HSE06 gives Cu4Zn2SnGeSe8 (space group C2) (remark: doubtful: the cell may not be fully relaxed) a cell volume per atom of 22.8 Å^3/atom.